First-principles data

compound, space group, case, functional, remark, result
tetragonal RuTaO₄, #109, "neutral O vacancy defect, O-rich chemical potentials", r2SCAN meta-GGA, -, formation energy E_f 4.8 eV
tetragonal Sr₂Ir₃PtGe₄, #115, -, r2SCAN meta-GGA, -, elastic stiffness C11 158 GPa; elastic stiffness C12 117 GPa; elastic stiffness C13 117 GPa; elastic stiffness C33 171 GPa; elastic stiffness C44 56.4 GPa; elastic stiffness C66 33.2 GPa
Sr3MgSi2O8, C2/c, -, r²SCAN shifted to the HSE06 gap, -, n(589 nm) at 9° from the a axis 1.72; b-axis refractive index at 589 nm 1.73; RI at 589 nm (close to the ab-plane normal) 1.74
chalcopyrite MgGeP₂ (110) with a cubic SiGe (110) overlayer, -, -, r²SCAN+rVV10 with dielectric-dependent hybrid r²SCAN band edges, not checked against measurements, valence-band offset (SiGe minus MgGeP₂) 1.32 eV
trigonal Ba₃Sc₂WO₉, #164, -, r2SCAN meta-GGA, -, scandium electric field gradient (Vzz) 0.25 ×10²¹ V/m²; quadrupole asymmetry parameter for scandium 0.00; absolute value of the nuclear quadrupole coupling constant of scandium 1.35 MHz; highest Sc NQR frequency 0.288 MHz; tungsten electric field gradient (Vzz) 2.39 ×10²¹ V/m²; quadrupole asymmetry parameter for tungsten 0.00
tetragonal NbPt₉Zn₂, #123, -, r2SCAN meta-GGA, -, "absorption cross section per particle volume (C_abs/V) for a small sphere immersed in water, 400 to 700 nm 9.3 μm²/μm³; absorption cross section per particle volume (C_abs/V) for a small sphere immersed in water, 700 to 1350 nm 3.2 μm²/μm³"
orthorhombic ZrNb₅, #65, -, r2SCAN meta-GGA, "metallic, and in good metals electrons carry most of the heat", Pugh's ratio B/G 6.15; longitudinal wave speed cL 4.77 km/s; transverse elastic wave velocity vt 1.74 km/s; vm 1.98 km/s; Debye temp. 222 K; minimum lattice thermal conductivity κ_min 0.65 W m⁻¹ K⁻¹
tetragonal ZrNbO₄, #109, -, r2SCAN meta-GGA, has imaginary modes, softest phonon mode frequency (negative if unstable) -356 cm⁻¹